{"formula": "ordered Na0.25Li0.75NH2", "sg": "#82", "case": "p-type conduction", "xc": "HSE06 with spin–orbit coupling", "highest power factor over relaxation time (300 K) [×10¹⁰ W/(m K² s)]": 27, "highest power factor over relaxation time (600 K) [×10¹⁰ W/(m K² s)]": 39, "highest power factor over relaxation time (900 K) [×10¹⁰ W/(m K² s)]": 40}
{"formula": "Zr4FeN2 (zirconium iron nitride)", "sg": "#63", "xc": "r²SCAN", "density [g/cm³]": 7.03, "energy above competing phases [meV/atom]": 46, "cohesive energy [eV/atom]": 6.45, "states at Fermi level [per eV per atom]": 0.41}
{"formula": "GeIn2MgN4", "sg": "#121", "case": "600 K", "xc": "r²SCAN", "frequency below which heat is carried in 100 nm grains (50%) [cm-1]": 97, "frequency below which heat is carried in 100 nm grains (90%) [cm-1]": 196}
{"formula": "AsBr5Ca4", "sg": "#12", "xc": "r2SCAN+rVV10 shifted to the HSE06 gap", "refractive index at long wavelengths": 1.98, "electronic permittivity": 3.93, "refractive index at 589 nm": 2.08, "birefringence at long wavelengths": 0.037, "birefringence at 589 nm": 0.074, "onset of direct absorption at 1 per μm [eV]": 2.70}
{"formula": "Sr2PdO3", "sg": "Immm", "case": "carriers: electrons, per-atom: 0.1", "xc": "r²SCAN", "superconducting temperature with 0.1 electrons per atom in r2SCAN [K]": 0.0, "superconducting temperature by anisotropic theory with 0.1 electrons per atom in r2SCAN [K]": 0.0, "electron-phonon coupling λ with 0.1 electrons per atom in r2SCAN": 0.15, "logarithmic mean energy of the phonons that couple with 0.1 electrons per atom in r2SCAN [meV]": 36.8}
{"formula": "NNa9Te3", "sg": "#221", "xc": "HSE", "calculated smallest direct gap [eV]": 1.578}
{"formula": "BO20P5Sr6", "sg": "#120", "xc": "HSE", "calculated least direct gap [eV]": 6.61, "calculated band gap with spin-orbit coupling [eV]": 6.59}
{"formula": "S2Se4W3", "sg": "#187", "case": "Nb on the W site, 1a site at x = 0, y = 0, z = 0, growth conditions giving the lowest defect formation energy", "xc": "r2SCAN+rVV10 with HSE06 band edges", "remark": "further charges may be stable; The perfect crystal gains by a distortion that a defect or a carrier set off in another calculation, so it is probably unstable at 0 K, and these numbers are for the undistorted form", "formation energy with Fermi level at valence band top (charge 0) [eV]": 0.04, "formation energy with Fermi level at valence band top (charge -1) [eV]": 0.15}